## Ga0.25In0.75TaO4 (space group P2/c), random alloy
hybrid DFT (HSE06) results
energy of the lowest conduction band near the k-point (0.29, 0.49, 0.35) above the valence-band top: 5.52 eV
Eg to the CB edge at the BZ-boundary k-point (0, 0.5, 0): 5.61 eV
energy gap to the conduction band edge at the Γ point: 5.76 eV